Crystal; Symmetry; Case; observed; Method; Bulk modulus [GPa]
PbGe2Si2; Imm2; -; -; GGA-PBEsol; 62
C22H24O16Pr2; P-1, No. 2; -; -; r2SCAN+rVV10; 21
WZn7 intermetallic; Fm-3m, No. 225; -; -; GGA-PBEsol; 126
CsMoO2F3; Imma, No. 74; -; -; r²SCAN; 23
CuBS2; P-42m, No. 111; -; -; r²SCAN; 38
ordered IrGa0.2Al0.8; P4/mmm, No. 123; lattice parameters set to Co5GaAl4 values; -; PET-OMat-S (machine-learned potential); 480
Sc2ZrRu3Si3; Amm2; -; -; GGA-PBEsol; 182
MgCd2Se2S; Cmc21, No. 36; -; -; r2SCAN+rVV10; 56
Ta2Fe3Co intermetallic; R-3m, No. 166; -; -; r²SCAN; 204
BaPbHgO2Br2; Cm, No. 8; -; -; r2SCAN+rVV10; 39
tantalum germanide (Ta3Ge); I-4, No. 82; -; -; r²SCAN; 211
lanthanum germanide (La3Ge); Pm-3m, No. 221; -; -; LDA; 56
palladium silicide (PdSi64); P-43m, No. 215; -; -; r²SCAN; 97
Fe5Pt2 intermetallic; C2/m, No. 12; -; -; r²SCAN; 197
nickel iridium phosphide (NiIrP); Pnma, No. 62; -; -; r²SCAN; 136
SrMgPd2Ga2 intermetallic; P-3m1, No. 164; -; -; r²SCAN; 70
indium vanadium oxide (InVO4); Cmcm, No. 63; -; bulk modulus = 69 GPa (CrVO4-type); RPBE, Reuss's bound, as under hydrostatic pressure; 70
silver cadmium indium selenide (AgCd2InSe4); I-42m, No. 121; -; -; PET-OMAD-S+D3(BJ) (machine-learned potential); 57
neodymium cadmium zinc germanide (Nd2Cd3Zn3Ge3); P-62m, No. 189; -; -; r²SCAN; 79
Zr2FeIr intermetallic; Fm-3m, No. 225; -; -; r²SCAN; 168
half-Heusler MnAuSn; -; -; -; r²SCAN; 91
P4S10; R3c, No. 161; -; -; r2SCAN+rVV10; 8
thallium manganese selenide (TlMn2Se4); P2/m, No. 10; -; -; r²SCAN; 33
Sr3Pt7Al2; R-3m; -; -; r²SCAN; 126
NbCoNiRh; Pmmm; -; -; r²SCAN; 236
Y2Pt3Ga5; Cmc21; -; -; r²SCAN; 124
InGe6Te8; R-3; -; -; r2SCAN+rVV10; 24
rubidium iron fluoride (RbFeF6); R-3m, No. 166; lattice parameters set to RbRuF6 values; -; r²SCAN; 13
KNa2Au3AsP; R3m, No. 160; -; -; GGA-PBEsol; 36
YCo2Ga3; Cmcm; -; -; r²SCAN; 111
CaNiGa3 intermetallic; I4mm, No. 107; -; -; r²SCAN; 79
Pt2Pd3 intermetallic; I4/mmm, No. 139; -; -; HSE; 218